Computed values

Crystal  Space group  Theory  Remark  Mixing energy relative to MgV$_{2}$O$_{6}$ and MgV$_{2}$S$_{6}$ in the C2/m structure [meV/atom]
MgV$_{2}$S$_{4}$O$_{2}$  #8  DFT-LDA  doubtful: it includes the strain energy of another functional's geometry  57.58